compound; space group; system; theory; remark; result
tetragonal Ga₃Pt₄MnCa₂; P4̄m2, tetragonal; -; r²SCAN; -; "log moment slope with log volume 0.30; hydrostatic bulk modulus 114 GPa"
triclinic V₂OF₅; P1, triclinic; -; r²SCAN+U; -; net magnetic moment 0.38 μB per atom
amorphous Al49Y24Hf18Zr9 oxide; -; -; r²SCAN+rVV10; a learned potential made the glass; density 5.15 g/cm³
tetragonal AlPt₅Si; P4/mmm, tetragonal; neutral Pt on the Al site, 28-atom cell, from the pure elements; TM; doubtful: it includes the strain energy of another functional's geometry; formation energy 3.12 eV